formula, space group, case, theory, remark, result
dolomite-type CaSn(BO3)2, -, 119Sn nuclear gamma resonance (NGR) spectrum, DFT (r2SCAN), -, tin isomer shift referenced to SnO2 or CaSnO3 -0.02 mm/s; quadrupolar splitting for Sn 0.07 mm/s; main component Vzz of the EFG tensor at Sn -0.80 ×10²¹ V/m²; (Vxx − Vyy)/Vzz at the Sn site 0.00
BiNiO3, "R3, rhombohedral", absolute temperature 300 K, r2SCAN+U, -, cutoff frequency for 50% of the phonon heat transport 46 cm⁻¹; cutoff frequency for 90% of the phonon heat transport 84 cm⁻¹
FeAl4Si(110) slab, "I4/mcm, tetragonal", spin polarisation off, DFT (r2SCAN), -, E_vac − EF 4.31 eV
Fddd Sc2Se3(001) on P-4m2 InGaP2(112) [zincblende (110)], -, -, r2SCAN+rVV10, -, ideal work of separation 1.07 J/m²; shortest film–substrate distance 2.52 Å; dipole-induced potential shift at the interface -0.30 eV
TiVN2, "C2/c, monoclinic", "double counting: following, kelvin: 600", "PBEsol+DMFT at 600 K, paramagnetic", -, DMFT-calculated electronic gap of the paramagnet 0.0 eV
TaCoIrAl, F-43m, -, DFT (r2SCAN), -, energy above the convex hull 0.0 meV/atom; cohesive energy per atom 6.56 eV atom⁻¹; calculated density 13.31 g/cm³; formation energy per atom including spin-orbit coupling -0.719 eV atom⁻¹
SrBiPtO6, P312, -, DFT (r2SCAN), -, elastic stiffness constant C11 185 GPa; elastic stiffness constant C12 112 GPa; elastic stiffness constant C13 60.1 GPa; elastic stiffness constant C33 91.3 GPa; elastic stiffness constant C44 41.4 GPa; elastic stiffness constant C15 -13.3 GPa
SrWON2, "P1, triclinic", "point defect V(O), Wyckoff position 1a at (0.49, 0.0, 0.04), chemical potentials set by the host's decomposition phases", r2SCAN with HSE06 band edges, further charges may be stable, formation energy at the VBM for charge state +2 -2.22 eV; formation energy at the VBM for charge state +1 -0.93 eV; formation energy at the VBM for charge state 0 0.15 eV
MgHfPdIn, "F-43m, cubic", -, DFT (PBEsol), -, lowest optical-branch frequency at the BZ center (negative for an imaginary mode) 72.82 cm⁻¹
Zn2Ni11O13, "Immm, orthorhombic", -, r2SCAN+U, -, maximum on-site magnetic moment 1.67 μ_B; magnetisation μ0M 0.00 T; energy of the lowest non-ferromagnetic order relative to the ferromagnetic state -95 meV per magnetic atom
ScSb3Te6, "R-3m, rhombohedral", holes, HSE06 + spin-orbit coupling, -, Seebeck coefficient at 900 K and a carrier concentration of 1e+18 cm⁻³ 180 μV K⁻¹; Seebeck coefficient at 900 K and a carrier concentration of 1e+19 cm⁻³ 487 μV K⁻¹; Seebeck coefficient at 900 K and a carrier concentration of 1e+20 cm⁻³ 310 μV K⁻¹; Seebeck coefficient at 900 K and a carrier concentration of 1e+21 cm⁻³ 124 μV K⁻¹
CsAg2I3, "Pnma, orthorhombic", -, r2SCAN+rVV10, -, n-type DOS effective mass 0.31 m_0; conduction band effective density of states Nc at 300 K 4.4e+18 per cm³; energy offset of the second conduction band from the first 0.91 eV; hole effective mass 3.5 m_0; effective hole mass for density of states calculations 5.0 m_0; valence-band effective DOS at 300 K 2.8e+20 per cm³
"P4/mbm Mo3B2(110) on Fd-3m C(110), fit 2", -, -, r2SCAN+rVV10, -, shortest film–substrate distance 1.56 Å
PaON, "F-43m, cubic", -, DFT (r2SCAN), -, CBM effective mass 1.50 m_0
Ta3WIr4, "Pmmm, orthorhombic", -, DFT (r2SCAN), -, DOS at the Fermi level 0.53 per eV per atom
KTaP2O6(P2O7), "P212121, orthorhombic", -, DFT (r2SCAN), -, pressure coefficient of the band gap dE_g/dP 85.1 meV/GPa; theoretical band gap volume deformation potential -2.50 eV; theoretical logarithmic volume derivative of the minimum direct bandgap -2.50 eV; incompressibility K 29.4 GPa